Calculated properties

SnHgTl₂Te₄ [I4̄2m]
functional: HSE06 with spin-orbit coupling
overall single-axis fraction of the VBM spin texture (HSE06): 50 %
valley splitting at the valence band maximum (HSE06): 0.000 meV